Formula & Space group & Method & Remark & Bulk bandgap retention at the surface with a semilocal functional [%] \\
\hline
InGaAl₂Te₆ & P1 & derived from a search for surface states (r2SCAN) & may differ on a face or cut of like energy & 100 \\